Calculated properties

According to DFT-r2SCAN, In (space group R-3m) has a conventional cell volume (hexagonal axes) of 238.8 Å³ and a number of atoms in the cell of 9.
According to r2SCAN+rVV10, RbTlO (space group C2/m, monoclinic) has a cell volume V of 297.6 Å³ and a number of atoms in the cell of 12.
According to DFT-r2SCAN, TlCdAsTe₃ (space group R3m, rhombohedral) has a unit cell volume (hexagonal axes) of 587.9 Å³, a number of atoms in the cell of 18 and a volume per atom of 32.66 Å³.
According to r2SCAN+rVV10, Th2BrCl3 (space group P3m1) has a unit-cell volume (6 atoms) of 160.2 Å³ and a volume per atom of 26.70 Å³.